DFT results

formula, symmetry, method, remark, result
TiWO₅, "Pmn2₁, #31", DFT (PBE), -, unit cell volume (14 atoms) 189.5 Å³; volume per atom 13.54 Å³
Mn2GeSe4, Cmmm, r2SCAN+rVV10, not the ground state, unit cell volume 299.1 Å³; number of atoms in the cell 14
Tl₂YBiS₄, "Imma, #74", PET-OMAD-S (machine-learned potential), -, unit cell volume (Z = 4) 793.5 Å³
Ba₂V₃O₉, "P2₁, #4", r2SCAN+U, -, unit cell volume (Z = 2) 418.0 Å³
CuInS2, P63/mmc, DFT (PBE), -, unit cell volume 188.7 Å³; number of atoms in the cell 8; volume per atom 23.59 Å³
ZrTa₂B₆, "R3̄m, #166", DFT (PBE), -, "unit cell volume (hexagonal axes, Z = 3) 257.0 Å³; volume per atom 9.518 Å³"
defect chalcopyrite ZnGa₂Se₄, -, DFT (PBEsol), -, unit cell volume (14 atoms) 329.3 Å³
Li₂AgPO₄, "I4̄2m, #121", r2SCAN meta-GGA, -, unit cell volume 172.1 Å³; number of atoms in the cell 16
AgPO₃, "I4̄m2, #119", DFT (PBE), -, unit cell volume 1149 Å³; number of atoms in the cell 40
HfAuZn2, Fm-3m, SCAN+rVV10, -, unit cell volume 249.0 Å³; number of atoms in the cell 16
NaAgInGaTe₄, "I4̄, #82", DFT-LDA, -, unit cell volume (16 atoms) 522.5 Å³; volume per atom 32.66 Å³
LaSc₃N₄, "P6̄m2, #187", DFT (PBEsol), -, unit cell volume (8 atoms) 122.7 Å³
Cu₂ZnSnS₄, "P4̄2c, #112", PET-OMat-S (machine-learned potential), -, unit cell volume 325.4 Å³; number of atoms in the cell 16; volume per atom 20.34 Å³
Th₇Pt₃, "P6₃mc, #186", r2SCAN meta-GGA, -, unit cell volume (Z = 2) 566.2 Å³
SrMn₄S₈, "R3̄m, #166", r2SCAN meta-GGA, -, "unit cell volume (hexagonal axes, 39 atoms) 885.7 Å³"
RbAlSi, P4/nmm, r2SCAN meta-GGA, -, unit cell volume 162.6 Å³; number of atoms in the cell 6; volume per atom 27.10 Å³
MoCuAl4, P4/mmm, r2SCAN meta-GGA, -, unit cell volume (Z = 1) 102.1 Å³; volume per atom 17.02 Å³
UAl₅, "Cmmm, #65", r2SCAN meta-GGA, -, unit cell volume 220.3 Å³; number of formula units Z 2
Cs₂NiAs₂, "Cmcm, #63", r2SCAN meta-GGA, -, unit cell volume (Z = 4) 647.6 Å³
Zr₃Al₂, "P4₂/mnm, #136", r2SCAN meta-GGA, -, unit cell volume 409.4 Å³; number of formula units Z 4
Bi3SnSe6, P21/m, r2SCAN+rVV10, -, unit cell volume 583.0 Å³; number of atoms in the cell 20
Cs₂CaF₄, "I4/mmm, #139", r2SCAN meta-GGA, -, unit cell volume 299.7 Å³; number of formula units Z 2
zinc-blende ZnS, F-43m, DFT (PBE), -, unit cell volume (8 atoms) 161.6 Å³; volume per atom 20.20 Å³
MgNiRuAl, "F4̄3m, #216", r2SCAN meta-GGA, -, unit cell volume (16 atoms) 210.7 Å³
ordered Rb₀.₅Na₀.₅AgSe, "P3̄m1, #164", PBEsol+D3(BJ), -, unit cell volume 138.0 Å³; number of atoms in the cell 6
Hf₂ZrTaSi₂, "Fmm2, #42", optB86b-vdW, -, unit cell volume 429.8 Å³; number of atoms in the cell 24; volume per atom 17.91 Å³
Te3O8, C2, r2SCAN+rVV10, -, unit cell volume (22 atoms) 288.0 Å³
SmIrPt, "Imma, #74", DFT (PBEsol), -, unit cell volume (12 atoms) 218.7 Å³; volume per atom 18.23 Å³
PbZn₆Te₇, "R3m, #160", DFT (PBEsol), -, unit cell volume (hexagonal axes) 1258 Å³; number of atoms in the cell 42
BaMg₃Pb₂, "C2/m, #12", r2SCAN meta-GGA, -, unit cell volume 721.2 Å³; number of atoms in the cell 24
InGa₂SbN₄, "R3m, #160", r2SCAN meta-GGA, -, unit cell volume (hexagonal axes) 332.9 Å³; number of formula units Z 3
LaAu2ZnAl, I-4m2, MS-B86bl, -, unit cell volume 208.6 Å³; number of formula units Z 2